DFT results

Ru6Zr5Sb in Immm by DFT (r2SCAN) → mean Bader basin volume (Zr) 12.9 Å³, mean Bader basin volume (Ru) 20.4 Å³, mean Bader basin volume (Sb) 19.1 Å³
Y8AsTe4S3 in R-3m by r2SCAN+rVV10 → mean Bader basin volume (Y) 16.3 Å³, mean Bader basin volume (As) 32.7 Å³, mean Bader basin volume (Te) 39.2 Å³, mean Bader basin volume (S) 28.1 Å³